Simulation summary

Compound & Space group & System & Theory & Remark & Work function [eV] \\
\hline
B2 ScRh(100) surface & #221 & Rh termination above Sc & r2SCAN & - & 3.95 \\
CaCoNi2Ga4(11-20) surface & #166 & 8.0 Å thick film & HSE12s & - & 4.15 \\
CoGa4(11-23) surface & #166 & nonmagnetic calculation & r2SCAN & - & 4.39 \\
Ta2Nb2C3(10-11) surface & #166 & 10.7 Å thick film & optB88-vdW & doubtful: the cells may differ in a second way, such as a distortion that only some of them made, so their differences needn't come from the stated change & 4.75 \\
TmAlSi(001) surface & #63 & - & r2SCAN & - & 4.09 \\
LaNb7S16 & Pmma & (100) surface & r²SCAN+rVV10 & - & 6.13 \\
CuGaAl & P4/nmm & (100) surface, 16.3 Å film & optB88-vdW & - & 4.77 \\
Ba3LaB24(001) surface & #123 & a half-occupied layer of Ba termination above B, 4 B, B, Ba, B, 4 B, B and La & r2SCAN & - & 2.45 \\
lacunar spinel GaV4S8(111) surface & #216 & V termination above 3 S & r2SCAN & - & 4.23 \\
Zr3Ta3N(111) surface & #227 & 3 Ta termination above 3 Zr & r2SCAN & - & 4.05 \\
KCu4S3(102) surface & #123 & - & r2SCAN & - & 4.65 \\
HfZrMo & - & thin (100)-oriented layer, about 8 Å thick, with scandium in place of the outermost zirconium & LDA & - & 2.83 \\
MnPt5(110) surface & #12 & a half-occupied layer of Pt termination above Mn & r2SCAN & - & 4.56 \\
MgB(0001) surface & #166 & Mg termination above 2 B & r2SCAN & - & 4.23 \\
LaTaSi3 & - & thin (11-20)-oriented layer, thickness: approx. 9 Å, indexing: ordered cell, substitution: Sn for outermost Si & rev-vdW-DF2 & - & 4.24 \\
Sc2Fe3Cu(10-10) surface & #194 & 12.5 Å thick film & PBEsol & - & 3.44 \\
Zr2Si2TeSe & P4mm & (001) surface, ending in Te over Zr & r2SCAN & - & 4.83 \\
Ir2Sn3 & P-3m1 & (01-12) surface & r2SCAN & - & 4.67 \\
Sr2GdO4 & Pbam & (100) surface, ending in Sr over O & r2SCAN & - & 2.21 \\
Pd5Au2O8 & P21/c & (100) surface & PBEsol & - & 5.88 \\
Sr5Ag2Zn(110) surface & #140 & 2 Sr termination above Sr2Zn2 & r2SCAN & - & 2.74 \\
Rh3ZnIn3 & R-3m & (11-20) surface, ending in RhZnIn over Rh2In2 & r2SCAN & - & 4.57 \\
CuZnCr4Se8(100) surface & #216 & 2 Se termination above Cr2Se2 & r2SCAN & - & 5.75 \\
Pt5AlP & P4/mmm & (100) surface, ending in half a plane of Pt2Al over Pt3P & r2SCAN & - & 4.98 \\
Mg3Co2(310) surface & #213 & - & r2SCAN & - & 3.68 \\
TiNiGa(11-21) surface & #189 & 2 Ni termination above 2 Ti & r2SCAN & - & 4.23 \\
KCuZrSe3 & Cmcm & (011) surface, ending in Cu over 2 Se & r2SCAN & - & 4.51 \\
Sc4Ir3Zn & R-3m & (0001) surface, ending in Sc over Ir and Sc & r2SCAN & - & 2.92 \\
Ti2Ge3Si(001) surface & #51 & Ge termination above Ti, pattern: 1 of 2 that end so & r2SCAN & - & 4.21 \\
YSc2Al6(10-10) surface & #191 & 20.1 Å thick film & r2SCAN & - & 4.38 \\
L12 Cu3Au & Pm-3m & (110) surface, ending in 2 Cu over CuAu & r2SCAN & - & 4.40 \\
Hf4MoGe3(211) surface & #140 & - & r2SCAN & - & 3.49 \\